Calculated properties

Task: estimate the PET-MAD-S 1.6 (machine-learned potential) result for PtSi (#198).
Answer: cell volume 119.6 Å³, number of atoms in the cell 8 and volume per atom 14.94 Å³

Task: estimate the r2SCAN+rVV10 result for Li2Mg4Hf9N14 (#166).
Answer: cell volume (hexagonal axes, Z = 3) 957.0 Å³

Q: What does DFT (r2SCAN) give for Y8NiSe3S4 (#166)?
A: The cell volume (hexagonal axes, Z = 3) is 1081 Å³.

Q: What does hybrid DFT (HSE06) give for NaCaBiO4 (#74)?
A: The cell volume (28 atoms) is 435.4 Å³.

Task: estimate the DFT (PBE) result for SrSeO3 (Pnma).
Answer: cell volume (Z = 4) 346.0 Å³

Q: What does DFT (PBEsol) give for MgBi (#194)?
A: The cell volume is 110.1 Å³ and the number of formula units Z is 2.

Task: estimate the AM05 result for SnPbSe2 (#123).
Answer: cell volume 110.5 Å³ and number of atoms in the cell 4

Task: estimate the DFT (PBEsol) result for In2PAs (Pm).
Answer: cell volume (12 atoms) 321.0 Å³

Q: What does MACE-MPA-0 (machine-learned potential) give for ScPb2NbO6 (Amm2)?
A: The cell volume (20 atoms) is 290.8 Å³.

Q: What does DFT (PBEsol) give for CsNaMg2Sb2 (#164)?
A: The cell volume is 189.8 Å³ and the number of formula units Z is 1.

Q: What does DFT (r2SCAN) give for Ti3NiN (#63)?
A: The cell volume (Z = 4) is 253.4 Å³.

Task: estimate the PBEsol+D3(BJ) result for Ga2Al3As5 (#119).
Answer: cell volume 453.3 Å³ and number of formula units Z 2

Q: What does SevenNet-0 (machine-learned potential) give for Ba2CeRuO6 (Fm-3m)?
A: The cell volume (40 atoms) is 617.1 Å³ and the volume per atom is 15.43 Å³.

Task: estimate the GFN1-xTB (tight binding) result for β1-Ni3Si.
Answer: cell volume (4 atoms) 50.63 Å³ and volume per atom 12.66 Å³

Task: estimate the MACE-MPA-0 (machine-learned potential) result for Sr2PbSn3Se9 (#5).
Answer: cell volume (30 atoms) 970.7 Å³

Q: What does DFT (r2SCAN) give for Cu9Cd2Ge (#123)?
A: The cell volume (Z = 1) is 157.6 Å³.